Simulation summary

With r2SCAN+rVV10, we obtain for Ag2Be2S5Sn [Cc] a computed smallest valence-to-conduction band separation at the same k-point of 1.33 eV. Calculations on C9H14Br4 [P-1] with HSE06 yield a computed smallest valence-to-conduction band separation at the same k-point of 4.85 eV and a computed E_g^SOC of 4.73 eV. With HSE06, we obtain for O10Pb4Ti [P-1] a computed smallest valence-to-conduction band separation at the same k-point of 1.46 eV, a computed E_g^SOC of 1.50 eV, a crystallographic density D_x of 8.79 g/cm3 and a decomposition energy ΔE_d (compound minus competing phases) of 43 meV/atom. With HSEsol, we obtain for MgSb2Sr2 [Cmc21] a computed smallest valence-to-conduction band separation at the same k-point of 1.56 eV, a computed E_g^SOC of 1.12 eV, a crystallographic density D_x of 4.44 g/cm3 and a decomposition energy ΔE_d (compound minus competing phases) of -33 meV/atom. Calculations on AgCuNp2O8 [P-1] with HSE06 yield a computed smallest valence-to-conduction band separation at the same k-point of 1.98 eV. Calculations on AcTe2Tl [R-3m] with HSE06 yield a computed smallest valence-to-conduction band separation at the same k-point of 2.25 eV, a computed E_g^SOC of 1.60 eV and a computed E_g^dir (with SOC) of 1.97 eV. With HSE06, we obtain for CoO14S2Tb2Te2 [P-1] (remark: 4f levels left out) a computed smallest valence-to-conduction band separation at the same k-point of 4.80 eV and a computed E_g^SOC of 4.72 eV. With r2SCAN+rVV10, we obtain for IrSiTe [C2/c] a computed smallest valence-to-conduction band separation at the same k-point of 1.19 eV. With r2SCAN, we obtain for Bi2S4Sr [Pnma] (spin polarization neglected) a computed smallest valence-to-conduction band separation at the same k-point of 1.59 eV. With r2SCANh, we obtain for rocksalt manganese(II) oxide (geometry: r2SCAN+U) a computed smallest valence-to-conduction band separation at the same k-point of 3.29 eV. With HSE06, we obtain for CsF4Lu [Cmcm] a computed smallest valence-to-conduction band separation at the same k-point of 8.22 eV, a computed E_g^SOC of 8.08 eV and a computed E_g^dir (with SOC) of 8.14 eV. Calculations on O25Pb6Ta8 [C2] with HSE06 yield a computed smallest valence-to-conduction band separation at the same k-point of 0.92 eV, a computed E_g^SOC of 0.86 eV, a crystallographic density D_x of 8.76 g/cm3 and a decomposition energy ΔE_d (compound minus competing phases) of 13 meV/atom. With r2SCAN+rVV10, we obtain for BrIMg4P2 [I-4] a computed smallest valence-to-conduction band separation at the same k-point of 2.49 eV. With HSE06, we obtain for CaN10Si7 [Pc] a computed smallest valence-to-conduction band separation at the same k-point of 5.23 eV, a crystallographic density D_x of 2.94 g/cm3 and a decomposition energy ΔE_d (compound minus competing phases) of 52 meV/atom. Calculations on Am2O6TiV [C2/m] with HSE06 yield a computed smallest valence-to-conduction band separation at the same k-point of 0.21 eV. Calculations on alpha-cobalt(II) iodide with GW (G0W0 from r2SCAN) yield a computed smallest valence-to-conduction band separation at the same k-point of 2.20 eV, a computed E_g^SOC of 2.20 eV, a spectral weight of the quasiparticle peak at the VBM of 0.65 and a quasiparticle renormalization factor Z at the CBM of 0.60. With HSE06, we obtain for IrO3Sr [Cmcm] a computed smallest valence-to-conduction band separation at the same k-point of 0.76 eV. With HSE06, we obtain for Sm4Si2O7Se3 [I41/amd] (remark: 4f levels left out) a computed smallest valence-to-conduction band separation at the same k-point of 3.25 eV. With HSE06, we obtain for FeO6PuTl [P-31c] a computed smallest valence-to-conduction band separation at the same k-point of 2.22 eV. With HSE06, we obtain for CoCs3Fe3O8 [P1] a computed smallest valence-to-conduction band separation at the same k-point of 2.80 eV, a crystallographic density D_x of 4.32 g/cm3 and a decomposition energy ΔE_d (compound minus competing phases) of 12 meV/atom. With r2SCAN+U, we obtain for CoO4Ru [P21/c] a computed smallest valence-to-conduction band separation at the same k-point of 0.50 eV. Calculations on cubic zirconium oxysulfide with GW (G0W0 from r2SCAN) yield a computed smallest valence-to-conduction band separation at the same k-point of 4.49 eV, a spectral weight of the quasiparticle peak at the VBM of 0.78, a quasiparticle renormalization factor Z at the CBM of 0.79, a computed E_g^SOC of 3.77 eV and a computed E_g^dir (with SOC) of 4.46 eV. Calculations on O12Ru2Tb5 [C2/m] with r2SCAN (remark: 4f levels left out) yield a computed smallest valence-to-conduction band separation at the same k-point of 1.25 eV. Calculations on CaO11Ti5 [Pnma] with HSE06 yield a computed smallest valence-to-conduction band separation at the same k-point of 4.50 eV. Calculations on CuGe2LiTe3 [Cm] with HSE06 yield a computed smallest valence-to-conduction band separation at the same k-point of 1.31 eV, a computed E_g^SOC of 1.12 eV, a crystallographic density D_x of 5.77 g/cm3 and a decomposition energy ΔE_d (compound minus competing phases) of 88 meV/atom. Calculations on Na2OSb2Sc2 [I4/mmm] with HSE06 yield a computed smallest valence-to-conduction band separation at the same k-point of 0.15 eV and a computed E_g^SOC of 0.00 eV. Calculations on AlMgN4Re [P4122] with HSEsol yield a computed smallest valence-to-conduction band separation at the same k-point of 2.77 eV, a computed E_g^SOC of 2.77 eV, a crystallographic density D_x of 6.76 g/cm3 and a decomposition energy ΔE_d (compound minus competing phases) of 128 meV/atom. With HSE06, we obtain for AgLaSrTe3 [P21/m] a computed smallest valence-to-conduction band separation at the same k-point of 1.33 eV, a computed E_g^SOC of 1.14 eV and a computed E_g^dir (with SOC) of 1.19 eV. With HSE06, we obtain for cubic calcium metasilicate perovskite a computed smallest valence-to-conduction band separation at the same k-point of 6.93 eV. With HSE06, we obtain for CdMn2Te4Zn [P-42m] a computed smallest valence-to-conduction band separation at the same k-point of 2.52 eV and a computed E_g^SOC of 2.34 eV. With HSE06, we obtain for Ba7EuIr2O12 [R32] a computed smallest valence-to-conduction band separation at the same k-point of 1.18 eV. With r2SCAN, we obtain for Cs2TiOF4 [Cmcm] a computed smallest valence-to-conduction band separation at the same k-point of 5.03 eV.